orthorhombic ordered In0.25Al0.75P0.5Sb0.25As0.25 [Amm2], at 4.5 GPa
functional: PET-MAD-S 1.6 (machine-learned potential)
lowest Γ-point phonon frequency excluding acoustic modes (imaginary reported as negative): 30.62 cm⁻¹

monoclinic As6Sc2Sr3Zr [C2/m]
functional: r2SCAN+rVV10
EFG tensor eigenvalue Vzz for Sc: -0.16 ×10²¹ V/m²
η of the EFG at Sc: 0.08
Sc quadrupolar coupling constant CQ (absolute value): 0.873 MHz
highest Sc NQR frequency: 0.187 MHz
EFG tensor eigenvalue Vzz for Zr: 0.02 ×10²¹ V/m²